Task: estimate the DFT (r2SCAN) result for Ba5PN5 (C2/m).
Answer: isochoric heat capacity (50 K) 77 J/(mol K), isochoric heat capacity (100 K) 140 J/(mol K), isochoric heat capacity (200 K) 198 J/(mol K), isochoric heat capacity (298 K) 228 J/(mol K), isochoric heat capacity (600 K) 258 J/(mol K) and isochoric heat capacity (1000 K) 268 J/(mol K)

Q: What does r2SCAN, quasi-harmonic to first order, at constant pressure, with the electrons' part, if any give for spinel CrFeO4Zn (No. 74)?
A: The heat capacity at constant pressure at 300 K by r2SCAN is 134.4 J/(mol K).

Q: What does DFT (r2SCAN) give for tetragonal La2MgP4Pt3 (No. 115)?
A: The energy above hull is 123 meV/atom, the cohesive energy is 5.15 eV/atom, the states at Fermi level is 0.29 per eV per atom, the unenhanced Sommerfeld coefficient is 6.9 mJ/(mol K²), the density is 9.06 g/cm³ and the formation energy with spin-orbit coupling is -1.125 eV/atom.

Task: estimate the DFT (r2SCAN) result for AgAuF (P3m1).
Answer: energy above hull 76 meV/atom, cohesive energy 3.09 eV/atom, states at Fermi level 0.12 per eV per atom, unenhanced Sommerfeld coefficient 0.84 mJ/(mol K²), density 11.99 g/cm³ and formation energy with spin-orbit coupling -0.685 eV/atom